Simulation summary

AlIn$_3$Sb$_3$As in Cm, -0.5% strain applied along the [100] axis / DFT-r2SCAN / maximum distance from As to its first-shell neighbors 2.682 Å / average strain perpendicular to the loading direction 0.133 %